When CaSiH6 (space group R-3m) (temperature: 600, doping: 21) is calculated with r2SCAN meta-GGA, the best-axis power factor S²σ at optimal electron doping at 600 K for a relaxation time of 10 fs is 9.1 μW/(cm K²), the hole conductivity effective mass at p = 10²¹ cm⁻³ and 600 K is 0.89 m_0, the Fermi surface complexity factor at a hole concentration of 10²¹ cm⁻³ and 600 K is 6.1 and the maximum p-type power factor along the best axis at 600 K (τ = 10 fs) is 118.2 μW/(cm K²).